HSE run on FeCoNi4Zn2C2 (space group I4/mmm) finished: volume of the conventional unit cell = 204.6 Å³, number of formula units Z = 2, volume per atom = 10.23 Å³
r²SCAN run on KYSe2 (space group P-3m1) finished: volume of the unit cell = 118.0 Å³, number of atoms in the cell = 4